rhombohedral Mg4Pd3Cu in No. 166
functional: r2SCAN
mean Bader basin volume V_Bader of Mg: 5.6 Å³
mean Bader basin volume V_Bader of Pd: 27.0 Å³
mean Bader basin volume V_Bader of Cu: 21.6 Å³

orthorhombic Ca12MgCu5 in No. 71
functional: r2SCAN
mean Bader basin volume V_Bader of Ca: 21.2 Å³
mean Bader basin volume V_Bader of Mg: 69.2 Å³
mean Bader basin volume V_Bader of Cu: 42.3 Å³